DFT results

Q: What does r²SCAN+rVV10 give for C$_{2}$H$_{6}$N$_{4}$S$_{2}$ (space group C2/c)?
A: The volume of the conventional unit cell is 1205 Å³, the number of formula units Z is 8 and the volume per atom is 10.76 Å³.

Task: estimate the TM result for ScCaSeS (space group R3m).
Answer: volume of the conventional unit cell (hexagonal axes) 253.0 Å³ and number of formula units Z 3

Q: What does PBEsol give for AlBa$_{2}$SiP (space group P2$_{1}$/m)?
A: The volume of the conventional unit cell (10 atoms) is 313.0 Å³.

Task: estimate the MACE-MPA-0 (machine-learned potential) result for Ca$_{2}$SeS (space group R-3m).
Answer: volume of the conventional unit cell (hexagonal axes) 300.0 Å³ and number of formula units Z 3

Task: estimate the r²SCAN result for Zn$_{3}$TiZr$_{2}$ (space group P4/mmm).
Answer: volume of the conventional unit cell (Z = 1) 103.7 Å³ and volume per atom 17.29 Å³

Task: estimate the r²SCAN+D4 result for BiSeBr (space group Pnma).
Answer: volume of the conventional unit cell (12 atoms) 364.1 Å³

Task: estimate the vdW-DF-cx result for CaSnN2 (space group I-42d).
Answer: volume of the conventional unit cell (16 atoms) 248.6 Å³

Task: estimate the LDA result for Ga$_{3}$InSb$_{4}$ (space group R3m).
Answer: volume of the conventional unit cell (hexagonal axes) 702.5 Å³, number of formula units Z 3 and volume per atom 29.27 Å³

Q: What does PET-OMat-S (machine-learned potential) give for CdNi$_{2}$Pd (space group P4/mmm)?
A: The volume of the conventional unit cell (Z = 1) is 56.58 Å³.

Task: estimate the r²SCAN+rVV10 result for In$_{2}$SrBa$_{2}$As$_{4}$ (space group C2/m).
Answer: volume of the conventional unit cell 536.9 Å³ and number of formula units Z 2

Task: estimate the r²SCAN+rVV10 result for CdCo$_{2}$Sc (space group C2/m).
Answer: volume of the conventional unit cell 119.6 Å³, number of atoms in the cell 8 and volume per atom 14.96 Å³

Q: What does r²SCAN give for cubic InN?
A: The volume of the conventional unit cell (8 atoms) is 125.3 Å³.

Q: What does MACE-MPA-0 (machine-learned potential) give for hexagonal CdS?
A: The volume of the conventional unit cell is 105.3 Å³ and the number of atoms in the cell is 4.

Q: What does r²SCAN+rVV10 give for GeTaWS$_{7}$ (space group P2/m)?
A: The volume of the conventional unit cell is 1654 Å³, the number of atoms in the cell is 80 and the volume per atom is 20.67 Å³.

Q: What does HSE06 give for KB$_{3}$O$_{5}$ (space group P2$_{1}$/c)?
A: The volume of the conventional unit cell is 1324 Å³ and the number of formula units Z is 12.

Task: estimate the PBEsol result for In (space group R-3m).
Answer: volume of the conventional unit cell (hexagonal axes, 3 atoms) 78.05 Å³

Q: What does HSE06+D3(BJ) give for P$_{4}$S$_{9}$ (space group P2$_{1}$/c)?
A: The volume of the conventional unit cell (52 atoms) is 1230 Å³ and the volume per atom is 23.66 Å³.

Task: estimate the PET-OMat-S (machine-learned potential) result for Ni$_{7}$Fe$_{6}$Mn (space group P4/mmm).
Answer: volume of the conventional unit cell 157.3 Å³, number of formula units Z 1 and volume per atom 11.24 Å³

Task: estimate the PBEsol result for zinc-blende SiGe (space group F-43m).
Answer: volume of the conventional unit cell 169.9 Å³ and number of formula units Z 4

Task: estimate the r²SCAN+U result for CrMnOF$_{2}$ (space group Ibca).
Answer: volume of the conventional unit cell 1002 Å³ and number of formula units Z 16

Q: What does PBE+U give for MnLi$_{2}$OF$_{4}$ (space group Cmc2$_{1}$)?
A: The volume of the conventional unit cell is 361.9 Å³ and the number of atoms in the cell is 32.

Task: estimate the r²SCANh result for SnNiZr half-Heusler.
Answer: volume of the conventional unit cell 226.8 Å³ and number of formula units Z 4

Task: estimate the PET-OMAD-S (machine-learned potential) result for SiSe$_{2}$ (space group I-42d).
Answer: volume of the conventional unit cell (12 atoms) 304.4 Å³

Task: estimate the PBE result for α-MnSrO$_{3}$ (space group P6$_{3}$/mmc).
Answer: volume of the conventional unit cell (20 atoms) 237.0 Å³

Task: estimate the r²SCAN result for HfGeS4 (space group C2/m).
Answer: volume of the conventional unit cell (24 atoms) 587.3 Å³ and volume per atom 24.47 Å³

Q: What does PBE+U give for VPu$_{2}$CrO$_{6}$ (space group P2$_{1}$/c)?
A: The volume of the conventional unit cell is 236.8 Å³ and the number of formula units Z is 2.

Q: What does PBEsol give for Sc2SnS4 (space group Cmcm)?
A: The volume of the conventional unit cell (Z = 4) is 577.2 Å³.

Q: What does rev-vdW-DF2 give for body-centered cubic Na?
A: The volume of the conventional unit cell (2 atoms) is 73.71 Å³.

Task: estimate the HSE06 result for Ga$_{2}$InBaGe (space group Imm2).
Answer: volume of the conventional unit cell 248.6 Å³, number of formula units Z 2 and volume per atom 24.86 Å³

Q: What does vdW-DF-cx give for GeSnSeTe (space group P4/mmm)?
A: The volume of the conventional unit cell is 109.6 Å³, the number of formula units Z is 1 and the volume per atom is 27.39 Å³.

Task: estimate the rev-vdW-DF2 result for Zr$_{2}$S$_{2}$SeTe (space group P3m1).
Answer: volume of the conventional unit cell 150.0 Å³, number of formula units Z 1 and volume per atom 25.01 Å³

Task: estimate the HSEsol result for MoAu3 (space group R-3m).
Answer: volume of the conventional unit cell (hexagonal axes, 12 atoms) 196.2 Å³